First-principles data

| Crystal | Symmetry | Case | Functional | Remark | Result |
|---|---|---|---|---|---|
| P42/mnm SnO2(101) on Pnnm FeP2(001) | - | - | r²SCAN+rVV10 | - | work of interfacial separation 2.65 J m⁻²; minimum interfacial distance 1.70 Å; interface dipole barrier -0.16 eV |
| Au8Sb | I4/mmm | - | r2SCAN meta-GGA | - | Au–Au nearest-neighbor distance 2.89 Å; nearest-neighbour Au–Sb distance 2.99 Å |
| NbTaNa2O6 | Imm2 | - | MACE-MPA-0 (machine-learned potential) | - | wavenumber of the lowest-lying optical phonon at the Brillouin zone centre (negative if imaginary) -110.9 cm-1 |
| MnHClF2 | P21/m | - | HSE06 hybrid DFT | - | calculated electronic band gap 5.76 eV |
| RhAg2Zn5 | I4/mmm | - | r2SCAN meta-GGA | - | PDOS(EF) of rhodium 4d orbitals per eV per atom of Rh 0.47; PDOS(EF) of silver 4d orbitals per eV per atom of Ag 0.032; PDOS(EF) of zinc 3d orbitals per eV per atom of Zn 0.006 |
| AlAgSc | P63/mmc | - | r2SCAN meta-GGA | - | EFG Vzz (Al) 3.76 ×10²¹ V/m²; ηQ(Al) 0.00; magnitude of the Al quadrupole coupling constant 13.3 MHz; highest Al NQR frequency 4.00 MHz |
| NbTiSe4 | Cmmm | - | PET-MAD-S 1.6 (machine-learned potential) | - | V/N 23.3 Å^3/atom |
| CoScC2 | Amm2 | - | MACE-MPA-0 (machine-learned potential) | - | wavenumber of the lowest-lying optical phonon at the Brillouin zone centre (negative if imaginary) 209.4 cm-1 |
| Ru5FeV6 | Immm | - | r2SCAN meta-GGA | - | on-site magnetic moment m_Fe -2.61 μ_B |
| LiPaVO5 | C2/c | - | r2SCAN meta-GGA | - | hole effective mass along the b axis 1.7 m0; effective mass of holes at 8° to the a-axis 2.7 m0; mh at 8° to the (001) plane normal 7.9 m0 |
| Ga2SbP | I-42d | - | r2SCAN meta-GGA | - | square root of the per-axis mean-square displacement (MSD) of Ga at 0 K 0.043 Å; square root of the per-axis mean-square displacement (MSD) of Sb at 0 K 0.037 Å; square root of the per-axis mean-square displacement (MSD) of P at 0 K 0.048 Å |
| Bi2CrO6 | Aea2 | - | r2SCAN meta-GGA | - | maximum longitudinal piezoelectric stress coefficient 7.07 C m⁻²; maximum longitudinal g coefficient 80.3 mV m/N; largest squared thickness coupling factor 52.4 %; square of the largest thickness-shear coupling factor k 26.4 %; maximum e31,f 8.51 C m⁻² |
| YInO3/PbTiO3 on PbTiO3(001) | - | - | a dielectric-dependent hybrid+SOC | this method failed a lab check: barrier for electrons | CBO (PbTiO3 relative to YInO3) -1.491 eV |
| Mn2Ta3Ti | P4/mmm | - | r2SCAN meta-GGA | - | DOS(EF) 0.58 per eV per atom |
| AgCo6Y12 | Im-3 | - | r2SCAN meta-GGA | - | EFG Vzz (Y) -4.61 ×10²¹ V/m²; EFG Vzz (Co) 5.04 ×10²¹ V/m²; ηQ(Co) 0.76; magnitude of the Co quadrupole coupling constant 51.2 MHz; highest Co NQR frequency 10.3 MHz |
| SnPbTe2 | P4/mmm | interstitial nitrogen atom | a hydrogen-like model (on r²SCAN+rVV10's band mass) | a hydrogen-like estimate | acceptor CTL w.r.t. VBM 0.00 eV |